With r2SCAN, we obtain for PdCrO4 [Cmmm, no. 65] a conventional cell volume (Z = 2) of 119.5 Å³. Calculations on BiZrO4 [P-1] with r2SCAN yield a conventional cell volume (Z = 4) of 318.5 Å³. Calculations on Nb2Ru [P-3m1, no. 164] with r2SCAN yield a conventional cell volume (3 atoms) of 49.08 Å³. Calculations on CaYRh2 [P4/mmm] with r2SCAN yield a conventional cell volume of 79.39 Å³ and a number of formula units Z of 1. With PBE+U, we obtain for TmCrSi2O7 [Cmme] a conventional cell volume (Z = 4) of 466.8 Å³ and a volume per atom of 10.61 Å³. With r2SCAN, we obtain for BiCo2O6 [P42/mnm, no. 136] a conventional cell volume (Z = 2) of 187.4 Å³. With r2SCAN, we obtain for ZrPt2Au [I-4m2, no. 119] a conventional cell volume (8 atoms) of 134.9 Å³ and a volume per atom of 16.86 Å³. With r2SCAN, we obtain for La5AgZn4 [P4/mmm, no. 123] a conventional cell volume (10 atoms) of 266.9 Å³. Calculations on HfRuSe4 [P4/mmm, no. 123] with PBEsol yield a conventional cell volume (Z = 1) of 120.6 Å³. With r2SCAN, we obtain for Ag2TaNbO6 [P21/c, no. 14] a conventional cell volume of 242.2 Å³, a number of formula units Z of 2 and a volume per atom of 12.11 Å³. Calculations on CaPd2GeSi [P4/nmm, no. 129] with HSE06 yield a conventional cell volume of 181.3 Å³, a number of atoms in the cell of 10 and a volume per atom of 18.13 Å³. With PBEsol, we obtain for Pd4In5Ga3 [P-43m, no. 215] a conventional cell volume of 238.8 Å³ and a number of formula units Z of 1.